DFT results

[PBE+D3] AsPF10 (P-1): cell volume V (Z = 1) = 162.3 Å³, volume per atom = 13.53 Å³
[GGA-PBE] Cd2SeS (P4/mmm): cell volume V = 89.06 Å³, number of formula units Z = 1
[r2SCAN meta-GGA] RaGaO6I (P312): cell volume V = 139.3 Å³, number of atoms in the cell = 9
[r2SCAN meta-GGA] Au7In3 (P-3c1): cell volume V (Z = 6) = 1151 Å³
[r2SCAN meta-GGA] Y5Ga2Al (I4/mcm): cell volume V = 846.1 Å³, number of atoms in the cell = 32
[r2SCAN+rVV10] Sb7Te (C2/m): cell volume V (Z = 2) = 470.6 Å³, volume per atom = 29.41 Å³
[DFT-LDA] Cu3S2Se (R3m): cell volume V (hexagonal axes) = 310.1 Å³, number of atoms in the cell = 18, volume per atom = 17.23 Å³
[r2SCAN+rVV10] C10H14LiN5O3 (P-1): cell volume V (66 atoms) = 646.1 Å³, volume per atom = 9.790 Å³
[r2SCAN meta-GGA] CsNa2LuF6 (P2_1): cell volume V = 343.0 Å³, number of formula units Z = 2, volume per atom = 17.15 Å³
[HSE06 hybrid DFT] La3SnN2 (C2/m): cell volume V (24 atoms) = 637.7 Å³
[GGA-PBEsol] ZnCN2 (I-4m2): cell volume V = 103.6 Å³, number of formula units Z = 2, volume per atom = 12.94 Å³
[r2SCAN meta-GGA] Sc2Ru5B4 (Pbam): cell volume V = 253.7 Å³, number of atoms in the cell = 22
[r2SCAN+U] Fe4O3F5 (Imm2): cell volume V = 269.8 Å³, number of formula units Z = 2
[SevenNet-0 (machine-learned potential)] Lu3NbN4 (Cmmm): cell volume V (16 atoms) = 201.1 Å³
[r2SCAN meta-GGA] La2CoMnO6 (Pmma): cell volume V (Z = 2) = 233.8 Å³, volume per atom = 11.69 Å³
[r2SCAN meta-GGA] Pd6AlIn (Fm-3m): cell volume V = 488.8 Å³, number of formula units Z = 4